Calculated properties

## CdAl (Fd-3m)
revPBE results
volume of the unit cell (Z = 8): 338.6 Å³

## Fr₂BaCl₄ (I4/mmm)
r2SCAN+SOC results
volume of the unit cell: 633.6 Å³
number of atoms in the cell: 14